Computed values

PdCd2 (P-3m1) by r2SCAN meta-GGA → wavenumber of the lowest-lying optical phonon at the Brillouin zone centre (negative if imaginary) 61.48 cm⁻¹